crystal & space group & method & result \\
\hline
Ba3Pt2Sn4 & C2/m & r²SCAN & permittivity at 633 nm (ε1) -0.87; permittivity at 633 nm (ε2) 9.5 \\
Zn2Sn3O8 & C2/m & r²SCAN shifted to the HSE06 gap & refractive index at 589 nm (perpendicular to the bc plane) 1.92; refractive index at 589 nm (along c) 1.96; refractive index at 589 nm (along b) 1.97 \\